At the DFT-PBEsol level, La$_2$SnO$_2$ (lanthanum tin oxide) [#139] shows a bulk modulus K of 57 GPa.
According to HSE06+SOC, electrons in the conduction band of Ag$_2$In$_2$Se$_3$S [#5] has a Seebeck coefficient (1e+18 cm⁻³ doping, 600 K) of -324 μV/K, a Seebeck coefficient (1e+19 cm⁻³ doping, 600 K) of -147 μV/K and a Seebeck coefficient (1e+20 cm⁻³ doping, 600 K) of -46 μV/K.
According to r2SCAN+rVV10, Li$_2$TeCl$_6$ [#162] has a d$_{NN}$(Li–Cl) of 2.56 angstrom and a d$_{NN}$(Te–Cl) of 2.56 angstrom.
According to DFT-r2SCAN, the Cu-Ag-Ga compound Cu$_6$AgGa$_6$ [#71] has a CIE L* of 88, a color coordinate a* of 1, a CIELAB yellow-blue coordinate b* of 1 and a C* (CIELAB color) of 1.
According to DFT-HSE06, Mg4CdZnS6 [P2/m] (at 4 GPa) has a calculated band gap of 2.53 eV.
According to DFT-r2SCAN, B20 RuSi(1 1 0) (top layer Si, then RuSi) has a direction-averaged surface stress (tensile positive) of 3.2 N/m.
According to DFT-r2SCAN, La$_3$Pd$_4$Ge$_2$Si$_2$ [#71] has a bulk modulus K of 105 GPa.
At the DFT-HSE06 level, triclinic C10H8AgN2O10V4 [P-1] shows a calculated bandgap E$_g$ for a single spin orientation of 2.54 eV.